Simulation summary

According to r²SCAN, the Ti₄TaB₆ (010) surface in Cmmm, #65 has a surface energy of 2.37 J/m2.

At the r2SCAN+rVV10 level, Sr3SnS4 in Pmm2 shows an energy above hull of 28 meV/atom, a cohesive energy of 4.67 eV/atom, a density of 3.96 g/cm³ and a formation energy with spin-orbit coupling of -1.970 eV/atom.